r2SCAN+rVV10 run on NaRh2P2 [Pnma] finished: unit cell volume = 367.2 Å³, number of formula units Z = 4
DFT (r2SCAN) run on normal spinel MgIn2O4 finished: unit-cell volume = 715.7 Å³, number of formula units Z = 8
PBE+D3(BJ) run on MgO [Fm-3m] finished: conventional cell volume = 74.61 Å³, number of atoms in the cell = 8, volume per atom = 9.327 Å³
DFT-PBEsol run on ScRu2As2 [Fmmm] finished: conventional cell volume (20 atoms) = 329.6 Å³, volume per atom = 16.48 Å³
EAM (force field) run on ordered W0.875Mo0.125 [C2/m] finished: volume of the conventional unit cell (16 atoms) = 253.9 Å³
hybrid DFT (HSE06) run on Co3Pt4Cu [P4/mmm] finished: unit-cell volume (Z = 1) = 112.5 Å³
DFT-PBE run on MgZnSn2O6 [R3] finished: unit-cell volume (hexagonal axes) = 349.3 Å³, number of atoms in the cell = 30
DFT (r2SCAN) run on GdZrSb [I4/mmm] finished: unit cell volume = 310.7 Å³, number of formula units Z = 4
r2SCAN+U run on Na2Ni3O6 [P-1] finished: unit-cell volume = 114.6 Å³, number of atoms in the cell = 11
hybrid DFT (HSE06) run on CdZr3N [Cmcm] finished: unit cell volume = 365.4 Å³, number of atoms in the cell = 20, volume per atom = 18.27 Å³
r2SCAN+rVV10 run on CuZn2AlSe4 [I-42m] finished: volume of the conventional unit cell (16 atoms) = 350.2 Å³
DFT (LDA) run on InGa3AsSb3 [P3m1] finished: unit cell volume = 222.6 Å³, number of atoms in the cell = 8, volume per atom = 27.83 Å³